Calculated properties

1. W(N3)6 [P-3, trigonal]: the Bethe-Salpeter equation for an X-ray absorption spectrum (on r2SCAN's bands) (remark: at one of N's 6 sites) X-ray absorption cross section at the first maximum of the nitrogen K edge from the Bethe–Salpeter equation 5.82 Mb